{"formula": "KFeSe2", "sg": "C2/c", "xc": "r2SCAN+rVV10", "total magnetic moment [μB per formula unit]": 0.00}
{"formula": "V2ZrS5Te", "sg": "P3m1", "xc": "DFT-LDA", "remark": "another spin order may be lower", "total magnetic moment [μB per formula unit]": 1.32}
{"formula": "CaMg7Ni2O10", "sg": "C2/m", "xc": "r2SCAN meta-GGA", "total magnetic moment [μB per formula unit]": 0.00}
{"formula": "FrVBr3", "sg": "P63/mmc", "xc": "r2SCAN+U+rVV10", "total magnetic moment [μB per formula unit]": 0.00}
{"formula": "LaSeBr", "sg": "Pca2_1", "xc": "r2SCAN+rVV10", "total magnetic moment [μB per formula unit]": 0.00}
{"formula": "KMnCl3", "sg": "Pnma", "xc": "DFT (PBE)", "total magnetic moment [μB per formula unit]": 0.00}
{"formula": "Bi2RuFeO6", "sg": "P4/mmm", "xc": "OFR2", "remark": "another spin order may be lower", "total magnetic moment [μB per formula unit]": 5.83}
{"formula": "Tl2CuMnCl6", "sg": "Cmmm", "xc": "r2SCAN+U+rVV10", "total magnetic moment [μB per formula unit]": 4.0}
{"formula": "Fe6Al2N", "sg": "P4/mmm", "xc": "HLE17", "remark": "another spin order may be lower", "total magnetic moment [μB per formula unit]": 13.54}
{"formula": "MnTe", "sg": "Fm-3m", "xc": "HSE06 hybrid DFT", "remark": "other calculations of this phase find no net moment", "total magnetic moment [μB per formula unit]": 4.81}
{"formula": "InNiF6", "sg": "R-3", "xc": "r2SCAN meta-GGA", "total magnetic moment [μB per formula unit]": 3.00}
{"formula": "Tl2IrS2Cl", "sg": "P2_1/m", "xc": "r2SCAN meta-GGA", "total magnetic moment [μB per formula unit]": 0.00}
{"formula": "TiCuGe2", "sg": "P4/nmm", "xc": "DFT (PBEsol)", "total magnetic moment [μB per formula unit]": 0.00}
{"formula": "CeNiC2", "sg": "Amm2", "xc": "B3LYP", "total magnetic moment [μB per formula unit]": 1.07}
{"formula": "Sr3NiO4", "sg": "Pmmm", "xc": "r2SCAN+U", "total magnetic moment [μB per formula unit]": 0.00}
{"formula": "AlVO3", "sg": "C2/m", "xc": "TASK", "total magnetic moment [μB per formula unit]": 2.0}
{"formula": "La6Co5GeC5", "sg": "P-1", "xc": "r2SCAN meta-GGA", "total magnetic moment [μB per formula unit]": 0.00}
{"formula": "Ca2DyNbO6", "sg": "Pc", "xc": "r2SCAN meta-GGA", "remark": "4f moments left out", "total magnetic moment [μB per formula unit]": 0.00}
{"formula": "spinel CoCr2O4", "sg": "Fd-3m", "xc": "DFT (PBE)", "total magnetic moment [μB per formula unit]": 3.00}
{"formula": "TaCoB2", "sg": "Pnma", "xc": "r2SCAN meta-GGA", "total magnetic moment [μB per formula unit]": 0.00}
{"formula": "BaPd2Ge", "sg": "Pmmn", "xc": "r2SCAN meta-GGA", "total magnetic moment [μB per formula unit]": 0.00}
{"formula": "BaMg3O4", "sg": "P6_3/mmc", "xc": "r2SCAN meta-GGA", "total magnetic moment [μB per formula unit]": 0.00}
{"formula": "YNiIn2", "sg": "Cmcm", "xc": "r2SCAN meta-GGA", "total magnetic moment [μB per formula unit]": 0.00}
{"formula": "Ba2EuSi6", "sg": "P-3m1", "xc": "DFT (PBEsol)", "remark": "another spin order may be lower", "total magnetic moment [μB per formula unit]": 6.90}